Simulation summary

monoclinic La2Ni2Ge [#15] was studied in DFT (r2SCAN), where its permittivity at 633 nm (ε1) equals 4.3 and its permittivity at 633 nm (ε2) equals 23.

orthorhombic ordered Al0.25In0.25Ga0.5As0.75Sb0.25 [#38] (+4.5% (001) biaxial strain) was studied in DFT (LDA), where its lowest optical phonon at the zone centre (negative if imaginary) equals 34.93 cm⁻¹.

rhombohedral SrTl2Po2 [#166] was studied in r²SCAN+rVV10, where its mean Bader basin volume (Sr) equals 21.7 Å³, its mean Bader basin volume (Tl) equals 32.0 Å³ and its mean Bader basin volume (Po) equals 51.5 Å³.

Within r²SCAN+U, cubic manganese hexafluorozirconate is found to have a distance to the next valence band of its spin of 0.00 eV.